First-principles data

Task: estimate the vdW-DF2 result for AlHfIrRu in #216.
Answer: unit-cell volume 263.5 Å³, number of atoms in the cell 16 and volume per atom 16.47 Å³

Q: What does r2SCAN+rVV10 give for wurtzite AlAs in P63mc?
A: The unit-cell volume (Z = 2) is 90.95 Å³ and the volume per atom is 22.74 Å³.

Task: estimate the LDA result for thallium monoiodide (TlI) in #225.
Answer: unit-cell volume (8 atoms) 313.4 Å³

Task: estimate the rev-vdW-DF2 result for Ga$_2$Ge$_2$S$_5$ in #164.
Answer: unit-cell volume (Z = 1) 173.8 Å³

Task: estimate the PBEsol result for Mn2CoGa in P4mm (remark: doubtful).
Answer: unit-cell volume (4 atoms) 45.44 Å³

Q: What does r2SCAN give for Al$_7$Cu$_4$Ru in #166?
A: The unit-cell volume (hexagonal axes, Z = 3) is 517.3 Å³ and the volume per atom is 14.37 Å³.

Q: What does r2SCAN+rVV10 give for Cu$_4$KTe$_3$ in #123?
A: The unit-cell volume is 180.9 Å³ and the number of atoms in the cell is 8.

Task: estimate the LDA result for Ba$_2$ClF$_3$ in #224.
Answer: unit-cell volume 267.4 Å³ and number of atoms in the cell 12